{"formula": "rhombohedral NbTe2 (niobium ditelluride)", "sg": "R-3m, #166", "xc": "r2SCAN+rVV10", "abs(m_spin) on Nb (SOC) [μ_B]": 0.56}
{"formula": "ThMn12-type ZrFe12", "sg": "I4/mmm, #139", "xc": "DFT-r2SCAN", "shear modulus G [GPa]": 75.5, "E [GPa]": 196, "ν": 0.29, "ρ_calc [g/cc]": 7.61, "B [GPa]": 159, "Ranganathan–Ostoja-Starzewski anisotropy index": 0.02}
{"formula": "tetragonal intermetallic WPd12Zn3", "sg": "P4/mmm, #123", "xc": "DFT-r2SCAN", "real dielectric function ε_1(633 nm)": -13, "imaginary part of the relative permittivity at 633 nm": 24}
{"formula": "monoclinic Y(CN2)F", "sg": "P21/m, #11", "case": "F(i) center", "xc": "r2SCAN with HSE06 band edges", "remark": "further charges may be stable", "zero-phonon line for electron capture in charge state 0 [eV]": 3.41, "reorganisation energy λ for electron capture by a centre of charge 0 [eV]": 1.12, "average phonon energy ⟨ħω⟩ for electron trapping at a defect of charge 0 [meV]": 101, "lower bound on the electron–phonon coupling strength (Huang–Rhys S) for electron capture at defect charge 0": 11.1, "classical nonradiative multiphonon (NMP) barrier for electron capture in charge state 0 [eV]": 1.16, "vertical emission energy for radiative electron capture by the 0 state [eV]": 2.28}
{"formula": "hexagonal intermetallic SrPd2", "sg": "P63/mmc, #194", "xc": "DFT-r2SCAN", "unscreened Drude plasma frequency ħω_p [eV]": 2.41, "smallest principal Drude plasma energy ħω_p [eV]": 1.96, "energy of the lowest plasmon mode [eV]": 8.23, "fraction of incident sunlight absorbed by an opaque specimen [%]": 46, "fraction of daylight transmitted by a 10-nm-thick film [%]": 26, "hyperbolic bandwidth [eV]": 0.00}
{"formula": "tetragonal palladium gold germanide (Pd7AuGe2)", "sg": "I4/mmm, #139", "xc": "DFT-r2SCAN", "σ_abs/V for a small spherical nanoparticle in water at λ = 400–700 nm [μm²/μm³]": 19, "σ_abs/V for a small spherical nanoparticle in water at λ = 700–1350 nm [μm²/μm³]": 4.9}
{"formula": "monoclinic zinc cobalt oxide (ZnCoO3)", "sg": "C2/c, #15", "xc": "r2SCAN+U", "enthalpy of formation [eV per atom]": -1.19}
{"formula": "tetragonal ordered Hf0.5Zr1.5Au", "sg": "P4mm, #99", "xc": "DFT-r2SCAN", "quadrupole asymmetry parameter for hafnium": 0.00}
{"formula": "niobium disilicide on top of zinc telluride (110)", "xc": "r2SCAN with HSE06 band edges", "remark": "this method failed a lab check: a barrier's change between two contacts on one III–V crystal; this method failed a lab check: a barrier's change between two nitrides or other such compounds on Si or Ge", "n-type SBH [eV]": 1.06, "p-type SBH [eV]": 0.898}
{"formula": "MgP3", "sg": "R-3m", "case": "on the lattice of AlP3", "xc": "DFT-PBEsol", "average DOS within approximately ±0.2 eV of the Fermi level [states/eV per atom]": 0.481}
{"formula": "rhombohedral scandium vanadium oxide (Sc3VO6)", "sg": "R-3, #148", "xc": "r2SCAN+U", "shear modulus G [GPa]": 82, "E [GPa]": 216}
{"formula": "rhombohedral sodium copper chloride (Na3CuCl6)", "sg": "R-3m, #166", "xc": "r2SCAN+rVV10", "m_n* parallel to the (001) plane [m_0]": 0.94, "m_e* along c [m_0]": 0.84}
{"formula": "rhombohedral TlBiS2 (thallium bismuth sulfide)", "sg": "R-3m, #166", "xc": "vdW-DF-cx", "enthalpy of formation [eV per atom]": -0.46}
{"formula": "monoclinic zinc tungsten oxide (Zn2WO4)", "sg": "C2/c, #15", "xc": "r2SCAN+U shifted to the HSE06 gap", "refractive index n for 589 nm light polarised at 52° to the c axis": 2.91, "refractive index n_b at 589 nm": 2.91, "refractive index at 589 nm for light polarized at 27° to a": 3.49}
{"formula": "h-boron nitride", "case": "(V(B) + C(N)) complex", "xc": "DFT-r2SCAN", "remark": "C_N–v_B(0) can rearrange into a lower defect; C_N–v_B can rearrange into a lower defect", "metastable acceptor level (0/-1) above E_v [eV]": 2.07}
{"formula": "TlMnInCl4", "sg": "P21/m", "xc": "DFT-HSE06", "magnitude of the largest Mn magnetic moment within atomic spheres [μ_B]": 4.29}